DFT results

[r2SCAN] STO (SrTiO₃) (P4mm, tetragonal), neutral Sr vacancy defect (VSr), Sr-rich regime: formation energy before relaxation = 10.35 eV, Δμ_tot = 0.0 μ_B
[r2SCAN] AgBSe₂ (I4̄2d, tetragonal), neutral Se vacancy defect (VSe), Se-rich regime (remark: ends as Ag on Se's site beside a vacancy of Ag): formation energy before relaxation = 4.14 eV, Δμ_tot = 0.0 μ_B
[r2SCAN] Sc₂SiSe (Cmcm, orthorhombic), neutral Si vacancy defect (VSi), Si-rich regime: formation energy before relaxation = 2.78 eV, Δμ_tot = 0.0 μ_B
[r2SCAN] calcium scandium germanate (Ca₃Sc₂Ge₃O₁₂) (Ia3̄d, cubic), neutral O vacancy defect (VO), O-rich regime: formation energy before relaxation = 5.19 eV, Δμ_tot = 0.0 μ_B
[r2SCAN+rVV10] CsAuO (I4/mmm, tetragonal), neutral Cs vacancy defect (VCs), Cs-rich regime: formation energy before relaxation = 3.73 eV
[r2SCAN] Li₈TaNb₇O₂₄ (R3, rhombohedral), neutral Li vacancy defect (VLi), 9b lattice site, (x, y, z) = (0.17, 0.83, 0.33), Li-rich chemical potential limit: formation energy before relaxation = 5.93 eV, Δμ_tot = 1 μ_B
[r2SCAN+rVV10] BaPdS₂ (Cmcm, orthorhombic), neutral Ba vacancy defect (VBa), Ba-rich regime: formation energy before relaxation = 6.85 eV, Δμ_tot = 2 μ_B